{"compound": "O6PtSrW", "space_group": "No. 149", "system": "neutral F interstitial, 27 atoms/cell", "method": "r²SCAN", "total magnetic moment per cell [Bohr magnetons]": 1, "largest local spin magnetic moment μ_spin [Bohr magnetons]": 0.397}
{"compound": "zinc-blende gallium antimonide", "system": "Ag at the Ga position, 12.5% Ag-doped", "method": "GGA-PBEsol", "remark": "doubtful", "total magnetic moment per cell [Bohr magnetons]": 0.272, "largest local spin magnetic moment μ_spin [Bohr magnetons]": 0.026}
{"compound": "AlO6Sc3", "space_group": "No. 12", "system": "Zr at the Sc position (5-fold site), 1/12 substitution", "method": "GGA-PBEsol", "total magnetic moment per cell [Bohr magnetons]": 1, "largest local spin magnetic moment μ_spin [Bohr magnetons]": 0.224}
{"compound": "AlCoMn2", "space_group": "No. 216", "system": "Ag at the Mn position (next to 4 Co and 4 Mn), 1/16 substitution", "method": "r²SCAN", "remark": "doubtful: the moment doesn't fit the electron count, so bands are partly filled on this k-mesh", "total magnetic moment per cell [Bohr magnetons]": 58.89, "largest local spin magnetic moment μ_spin [Bohr magnetons]": 3.602}
{"compound": "calcium peroxide", "space_group": "No. 15", "system": "Y at the Ca position, 12.5% Y-doped", "method": "SOGGA", "total magnetic moment per cell [Bohr magnetons]": 0.998, "largest local spin magnetic moment μ_spin [Bohr magnetons]": 0.200}
{"compound": "alpha-gallia", "system": "P at the O position, 1/24 substitution", "method": "GGA-PBEsol", "total magnetic moment per cell [Bohr magnetons]": 1, "largest local spin magnetic moment μ_spin [Bohr magnetons]": 0.331}
{"compound": "Cd2Mg3O7Zn2", "space_group": "No. 8", "system": "neutral vacant Mg site (site 1 of 3), 42 atoms/cell", "method": "DFT-LDA", "total magnetic moment per cell [Bohr magnetons]": 1.93, "largest local spin magnetic moment μ_spin [Bohr magnetons]": 0.350}
{"compound": "2H-CuO2Y", "space_group": "No. 194", "system": "Hg at the Cu position, 1/8 substitution", "method": "GGA-PBEsol", "total magnetic moment per cell [Bohr magnetons]": 1, "largest local spin magnetic moment μ_spin [Bohr magnetons]": 0.190}
{"compound": "2H-copper(I) aluminate", "system": "Fe at the Al position, 1/8 substitution", "method": "GGA-PBEsol", "total magnetic moment per cell [Bohr magnetons]": 5, "largest local spin magnetic moment μ_spin [Bohr magnetons]": 3.822}
{"compound": "1T-platinum(IV) sulfide", "system": "Ru at the Pt position, 1/9 substitution", "method": "DFT-LDA", "remark": "doubtful", "total magnetic moment per cell [Bohr magnetons]": 0.168, "largest local spin magnetic moment μ_spin [Bohr magnetons]": 0.070}
{"compound": "YSc3In2N6", "space_group": "P-3m1", "system": "neutral N vacancy (next to 3 In and 3 Y), 36-atom cell", "method": "GGA-PBEsol", "remark": "doubtful: the moment doesn't fit the electron count, so bands are partly filled on this k-mesh", "total magnetic moment per cell [Bohr magnetons]": 0.545, "largest local spin magnetic moment μ_spin [Bohr magnetons]": 0.039}
{"compound": "As2Rb2V", "space_group": "No. 72", "system": "Bi at the vanadium position, 1/6 substitution", "method": "GAM", "total magnetic moment per cell [Bohr magnetons]": 4, "largest local spin magnetic moment μ_spin [Bohr magnetons]": 1.587}